Simulation summary

In₅Sn₂Bi₅ (C2/m, monoclinic) by r2SCAN+rVV10 => Re εr at 633 nm wavelength -28, imaginary dielectric function ε2(633 nm) 24
YWN₃ (P2₁/m, monoclinic), zirconium on the yttrium site, in equilibrium with the host's decomposition products by r2SCAN with HSE06 band edges => formation energy (EF = Eg/2) 0.39 eV
junction between InAlAs (In fraction 0.875) and AlAsSb (Sb fraction 0.6875) (substrate: GaSb(001)) by HSE06+SOC => conduction-band edge of AlAs₀.₃₁₂₅Sb₀.₆₈₇₅ above that of In₀.₈₇₅Al₀.₁₂₅As 1.04 eV, valence-band edge of In₀.₈₇₅Al₀.₁₂₅As above that of AlAs₀.₃₁₂₅Sb₀.₆₈₇₅ -0.123 eV, calculated energy gap of In₀.₈₇₅Al₀.₁₂₅As 0.448 eV, calculated energy gap of AlAs₀.₃₁₂₅Sb₀.₆₈₇₅ 1.37 eV
RbAu₃Si (R3m, rhombohedral) by DFT-LDA => lowest zone-center optical phonon frequency (negative if imaginary) 34.06 cm-1
C4H12N6O3 (P-1) by HSE06 hybrid DFT => calculated smallest valence-to-conduction band separation at the same k-point 4.92 eV, calculated electronic band gap Eg with SOC included 4.84 eV
Zn4S2SeTe (Ama2) by r2SCAN meta-GGA => atomic volume 22.5 Å³/atom
CsPbErCl₆ (P312, trigonal) by r2SCAN+rVV10 (remark: 4f levels left out) => E_above_hull 58 meV/atom, mass density 3.66 g/cm3, heat of formation with spin-orbit effects included -2.172 eV/atom
cubic Sr₃SnO(110) on rutile RuO₂(110), coincidence cell 3 by r2SCAN+rVV10 => interface separation energy 1.92 J/m², shortest nearest-neighbour distance across the interface 2.29 Å, work function difference (Sr₃SnO minus RuO₂) -3.57 eV
Ba₂AgF₈ (Immm, orthorhombic) by HSE06 hybrid DFT => maximum absolute local magnetic moment on F (atomic-sphere integration) 0.48 Bohr magnetons
amorphous In48Ga36Sn16 oxide by r2SCAN+rVV10 (remark: a learned potential made the glass) => high-frequency relative permittivity (ε∞) 4.13, ε(0) 14.5
CrFe₁₂Ge₃ (Pm3̄m, cubic) by r2SCAN meta-GGA => number of 3d electrons per chromium atom in filled states 5.0, occupied Cr 3d band center relative to the Fermi level -3.25 eV, number of 3d electrons per iron atom in filled states 6.8, occupied Fe 3d band center relative to the Fermi level -2.70 eV, number of 4s electrons per germanium atom in filled states 1.4, occupied Ge 4s band center relative to the Fermi level -10.17 eV
C₁₇H₁₃BrN₄O₂S (P1̄, triclinic) by r2SCAN+rVV10 => effective mass of holes in the a direction 3.6 m_0, hole effective mass at 3° from the b axis 30 m_0